Compound & Symmetry & Theory & Result \\
\hline
monoclinic NiAuBi3 & P21/m, #11 & PBEsol & unit cell volume (Z = 2) 240.3 Å³ \\
tetragonal La2FeS4 & I-4m2, #119 & r2SCAN+rVV10 & unit cell volume 332.2 Å³; number of formula units Z 2 \\
rhombohedral CoMn2VO6 & R3, #146 & SevenNet-0 (machine-learned potential) & unit cell volume (hexagonal axes, Z = 3) 322.7 Å³ \\
trigonal S & P3121, #152 & r2SCAN+rVV10 & cell volume V (3 atoms) 74.22 Å³ \\
orthorhombic SeF4 & P212121, #19 & r2SCAN+D4 & volume of the unit cell (20 atoms) 302.8 Å³ \\
HfTiS4 & P-3m1 & rVV10 & unit-cell volume 508.6 Å³; number of formula units Z 4 \\
cubic Rb2LiGdI6 & Fm-3m, #225 & r2SCAN+rVV10 & unit cell volume 1660 Å³; number of formula units Z 4 \\
trigonal Mg6Pd2Cu & P-3m1, #164 & PBEsol & cell volume (9 atoms) 155.1 Å³ \\
TmHI2 & R3m & r2SCAN+rVV10 & cell volume (hexagonal axes) 306.7 Å³; number of formula units Z 3 \\
orthorhombic MnGaAlTe3Se & Pmn21, #31 & r2SCANh & unit cell volume (14 atoms) 424.3 Å³; volume per atom 30.31 Å³ \\
Co4Ni4AsP3 & I4mm & WC & volume of the unit cell 270.5 Å³; number of formula units Z 2; volume per atom 11.27 Å³ \\
tetragonal Y2ZrP3 & I4/mmm, #139 & r2SCAN & volume of the conventional unit cell 254.5 Å³; number of atoms in the cell 12 \\
cubic Rb3FeH6 & Fm-3m, #225 & N12 & cell volume 629.7 Å³; number of formula units Z 4; volume per atom 15.74 Å³ \\
La6PdCu & I4/mmm & r2SCAN & unit cell volume 499.8 Å³; number of formula units Z 2; volume per atom 31.24 Å³ \\
NaCuAs & P63/mmc & r2SCAN & unit cell volume 120.8 Å³; number of formula units Z 2; volume per atom 20.14 Å³ \\
wurtzite CdS & - & r2SCAN+D3(BJ) & unit cell volume (4 atoms) 99.88 Å³ \\